lanthanum indate (R-3c) by SevenNet-0 (machine-learned potential) -> unit cell volume (hexagonal axes) 435.0 Å³, number of formula units Z 6, volume per atom 14.50 Å³
Ga3AlAs3Sb (Cm) by MACE-MPA-0 (machine-learned potential) -> unit cell volume 399.5 Å³, number of atoms in the cell 16, volume per atom 24.97 Å³